Computed values

* Ca2Pt3ZnSi4 (P-4m2): PBEsol with spin–orbit coupling Drude plasma energy 4.9 eV, r.m.s. band velocity at the Fermi level 0.63 ×10⁶ m/s, ω$_{log}$ 13 meV, α²F(ω)/ω-weighted RMS phonon energy 21 meV, EPC constant λ × second moment of the phonon energy ⟨ω²⟩ 240 meV², energy below which phonons contribute 50% of the EPC constant λ 10 meV
* In$_2$Ir (Fddd): PBEsol with spin–orbit coupling Drude plasma energy 3.8 eV, r.m.s. band velocity at the Fermi level 0.43 ×10⁶ m/s, density of states at the Fermi level for both spins 0.57 per eV per atom, electron-phonon coupling strength 0.66, electron-phonon coupling parameter for transport 0.66, phonon energy at which the cumulative transport electron-phonon coupling reaches half its total 9.0 meV